Simulation summary

monolayer WSi2N4 on In(101); r²SCAN+rVV10 with HSE06 band edges (remark: this method failed a lab check: a barrier's change between two contacts, against spectra); electron barrier height 0.772 eV; hole barrier height 1.92 eV
W₂C(101)/cubic HfO₂(111) stack; r²SCAN+rVV10 with HSE06 band edges (remark: this method failed a lab check: a barrier's change between two metals on one substrate); electron barrier height 1.74 eV; hole barrier height 3.69 eV
MgAu/4H-SiC(0001) contact; r²SCAN with HSE06 band edges (remark: this method failed its lab check); electron barrier height 1.38 eV; hole barrier height 1.75 eV
ZrCu₅/AlN(101̄0) contact; r²SCAN with HSE06 band edges (remark: this method failed its lab check); electron barrier height 2.17 eV; hole barrier height 3.44 eV
monolayer MoSe2 on 1T-TaS2; r²SCAN+rVV10 with HSE06 band edges (remark: this method failed a lab check: a barrier's change between two contacts, against spectra); electron barrier height 1.232 eV; hole barrier height 0.573 eV
FePt(001)/AlP(100) stack; r²SCAN+rVV10 with HSE06 band edges (remark: this method failed a lab check: a barrier's change between two metals on one substrate); electron barrier height 0.420 eV; hole barrier height 1.85 eV
Pm-3m Ti3InN(110) on I-43d Bi4Si3O12(110); r²SCAN+rVV10 with HSE06 band edges (remark: this method failed a lab check: a barrier's change between two metals on one substrate); electron barrier height 1.83 eV; hole barrier height 3.00 eV
NiSb₂(110)/SbI₃(011̄2) stack; r²SCAN+rVV10 with HSE06 band edges (remark: this method failed a lab check: a barrier's change between two metals on one substrate); electron barrier height 0.939 eV; hole barrier height 1.25 eV
R-3m LiPb(10-11) on F-43m BP(110); r²SCAN+rVV10 with HSE06 band edges (remark: this method failed a lab check: a barrier's change between two metals on one substrate); electron barrier height 1.03 eV; hole barrier height 0.92 eV
Ir₂Si/SiGe(001) contact; r²SCAN with HSE06 band edges; electron barrier height 0.77 eV; hole barrier height 0.26 eV
Ti₂GaN(0001)/4H SiC(101̄0) stack; r²SCAN+rVV10 with HSE06 band edges (remark: this method failed a lab check: a barrier's change between two metals on one substrate); electron barrier height 1.39 eV; hole barrier height 1.75 eV
Al(111) on LiYF4(112) (scheelite structure); r²SCAN+rVV10 with HSE06 band edges; electron barrier height 3.32 eV
β-MoTe₂(001)/Ba₂TiO₄(010) stack; r²SCAN+rVV10 with HSE06 band edges (remark: this method failed a lab check: a barrier's change between two metals on one substrate); electron barrier height 4.47 eV; hole barrier height 1.29 eV
TiSi/AlGaAs₂(001) contact; r²SCAN with HSE06 band edges (remark: this method failed a lab check: a barrier's change between two contacts on one III–V crystal; this method failed a lab check: a barrier's change between two nitrides or other such compounds on Si or Ge); electron barrier height 0.702 eV; hole barrier height 1.04 eV
YIr/AlN(0001̄) contact; r²SCAN with HSE06 band edges (remark: this method failed its lab check); electron barrier height 2.70 eV; hole barrier height 2.91 eV
interface between Au(111) and YAlO₃(001) (orthorhombic perovskite type); r²SCAN+rVV10 with HSE06 band edges; electron barrier height 4.22 eV